Simulation summary

MgTe3Zn2 (space group Cc) was studied in the RPA on the volume (on r²SCAN's orbitals), where its RPA equilibrium volume equals 30.15 Å^3/atom.